DFT results

r2SCAN meta-GGA gives cubic K$_{2}$GdIrO$_{6}$ in #225 a mean atomic volume of 14.3 Å³ per atom. DFT (PBEsol) predicts that Hf2CAs in P63/mmc (remark: without LO-TO splitting) has an ω$_{max}$(Γ) of 539 1/cm.